Computed values

Q: What does DFT-LDA give for hexagonal close-packed nickel?
A: The unit cell volume is 20.11 Å³ and the number of atoms in the cell is 2.

Q: What does r2SCAN meta-GGA give for Ca3Al2Si2 in Immm?
A: The unit cell volume (Z = 2) is 342.7 Å³.

Task: estimate the PET-MAD-S 1.6 (machine-learned potential) result for Sc3IrRhSn in I4/mmm, No. 139.
Answer: unit cell volume 449.7 Å³ and number of atoms in the cell 24

Task: estimate the r2SCAN+D4 result for In3Al2P5 in Cm.
Answer: unit cell volume 465.2 Å³, number of atoms in the cell 20 and volume per atom 23.26 Å³

Task: estimate the r2SCAN meta-GGA result for K2SrZrF8 in I4/mmm, No. 139.
Answer: unit cell volume 372.0 Å³ and number of atoms in the cell 24

Task: estimate the PET-OMat-S (machine-learned potential) result for BeAl2C2 in P-3m1.
Answer: unit cell volume (5 atoms) 49.78 Å³ and volume per atom 9.957 Å³

Q: What does r2SCAN meta-GGA give for CaPdPtGe2 in I-4m2, No. 119?
A: The unit cell volume (10 atoms) is 188.3 Å³.

Task: estimate the HSEsol result for W2TiCr3 in Amm2, No. 38.
Answer: unit cell volume 158.0 Å³ and number of formula units Z 2

Q: What does DFT-LDA give for xenotime-type lutetium(III) phosphate?
A: The unit cell volume is 267.6 Å³ and the number of formula units Z is 4.

Q: What does r2SCAN-L give for MgGa5O8 in F-43m, No. 216?
A: The unit cell volume (Z = 4) is 603.8 Å³.

Task: estimate the r2SCAN+rVV10 result for LiFeHfTiO6 in R3.
Answer: unit cell volume (hexagonal axes) 317.6 Å³ and number of formula units Z 3

Q: What does r2SCAN+rVV10 give for Mg7TaO5N3 in P4mm, No. 99?
A: The unit cell volume is 154.4 Å³, the number of formula units Z is 1 and the volume per atom is 9.650 Å³.

Q: What does r2SCAN+rVV10 give for wurtzite CdS in P63mc?
A: The unit cell volume (4 atoms) is 100.1 Å³.

Q: What does r2SCAN meta-GGA give for LaPdGe3 in I4mm, No. 107?
A: The unit cell volume is 203.0 Å³ and the number of formula units Z is 2.

Task: estimate the r2SCAN+rVV10 result for zircon-type scandium orthovanadate.
Answer: unit cell volume (24 atoms) 279.1 Å³ and volume per atom 11.63 Å³

Task: estimate the r2SCAN+U result for Ca2La2CuTi3O12 in P4/mmm, No. 123.
Answer: unit cell volume 247.4 Å³ and number of atoms in the cell 20

Q: What does r2SCAN meta-GGA give for Bi4O7 in P-1, No. 2?
A: The unit cell volume (22 atoms) is 343.9 Å³.

Q: What does r2SCAN meta-GGA give for Dy2CuAu in Fm-3m, No. 225?
A: The unit cell volume is 353.8 Å³ and the number of formula units Z is 4.

Task: estimate the r2SCAN meta-GGA result for Mg2Ag3Ga8 in C2/m, No. 12.
Answer: unit cell volume (26 atoms) 494.5 Å³

Q: What does r2SCAN meta-GGA give for Rb2TeBr3Cl3 in Cm, No. 8?
A: The unit cell volume is 599.5 Å³, the number of atoms in the cell is 18 and the volume per atom is 33.30 Å³.

Task: estimate the r2SCAN meta-GGA result for MgGaAlSe2S2 in C2, No. 5.
Answer: unit cell volume (Z = 2) 332.5 Å³

Task: estimate the r2SCAN meta-GGA result for CsMg2P3O10 in Pbcn.
Answer: unit cell volume 948.5 Å³, number of formula units Z 4 and volume per atom 14.82 Å³

Q: What does r2SCAN meta-GGA give for HfMoRu in P4mm, No. 99?
A: The unit cell volume is 1282 Å³ and the number of atoms in the cell is 78.

Q: What does r2SCAN+U give for SrNiTeO6 in P312?
A: The unit cell volume is 118.7 Å³, the number of formula units Z is 1 and the volume per atom is 13.19 Å³.

Q: What does DFT (PBE) give for zinc telluride in P63mc, No. 186?
A: The unit cell volume (Z = 4) is 238.4 Å³ and the volume per atom is 29.79 Å³.

Task: estimate the r2SCAN meta-GGA result for Sr5Pu3O12 in P-62m, No. 189.
Answer: unit cell volume (20 atoms) 314.6 Å³ and volume per atom 15.73 Å³

Task: estimate the r2SCAN+rVV10 result for Zr3Ni3Sb4 in I-43d, No. 220.
Answer: unit cell volume 744.0 Å³, number of formula units Z 4 and volume per atom 18.60 Å³

Task: estimate the EAM (force field) result for AuAg3 in I4/mmm, No. 139.
Answer: unit cell volume 134.5 Å³ and number of formula units Z 2

Q: What does DFT-LDA give for Ba2ZrSnO6 in P4/mmm, No. 123?
A: The unit cell volume (Z = 1) is 140.8 Å³.

Task: estimate the PET-MAD-S 1.6 (machine-learned potential) result for Ca2Zn3O5 in R-3m, No. 166.
Answer: unit cell volume (hexagonal axes, 30 atoms) 334.6 Å³

Task: estimate the SevenNet-l3i5 (machine-learned potential) result for CaInI3 in Cmcm, No. 63.
Answer: unit cell volume 869.8 Å³ and number of formula units Z 4

Q: What does r2SCAN meta-GGA give for Zr3SnO8 in P1?
A: The unit cell volume is 142.3 Å³ and the number of formula units Z is 1.